formula	space group	method	result
monoclinic CaDyV2O6	P21	r2SCAN+U	unit cell volume 219.8 Å³; number of atoms in the cell 20; volume per atom 10.99 Å³
orthorhombic La6Hf2Sc	Immm	MS0	unit cell volume 544.7 Å³; number of formula units Z 2
CsKSnClF3	Pnma	r2SCAN+rVV10	unit cell volume (28 atoms) 626.9 Å³
zinc-blende AlAs	F-43m	GFN1-xTB (tight binding)	unit cell volume (8 atoms) 173.3 Å³